Calculated properties

At the DFT-PBEsol level, monoclinic BaCu2SiSe2Te2 [C2] shows a cell volume (Z = 2) of 420.2 Å³.